DFT results

At the BEEF-vdW level, rhombohedral Mn2Fe2Ni3 intermetallic (space group No. 160) (at 15 GPa) shows a net magnetic moment of 0.46 μB/atom.

According to r2SCAN+rVV10, cubic LiZnSn intermetallic (space group No. 216) has a net magnetic moment of 0.00 μB/atom.